formula; method; theoretical excess of the least direct gap over the band gap by G0W0 with spin-orbit coupling [eV]
δ-uranic oxide; G0W0 from r²SCAN (with r²SCAN's spin-orbit coupling added); 0.53